Simulation summary

Formula & Symmetry & Theory & ΔH$_f$ [eV/atom] \\
\hline
monoclinic Ce$_2$CaCs$_2$S$_6$ & C2/m & r2SCAN+rVV10 & -2.00 \\